DFT results

crystal, space group, method, result
CuMo, "Pmma, No. 51", PET-OMAD-S (machine-learned potential), unit-cell volume 53.63 Å³; number of formula units Z 2
AlGa4P5, "Imm2, No. 44", PET-OMat-S (machine-learned potential), volume of the unit cell 417.4 Å³; number of atoms in the cell 20
K3SeO4F, "I4/mcm, No. 140", GGA-PBEsol, volume of the unit cell 602.1 Å³; number of atoms in the cell 36
Ga2SeTeS, Cc, BEEF-vdW, volume of the conventional unit cell 552.0 Å³; number of formula units Z 4; volume per atom 27.60 Å³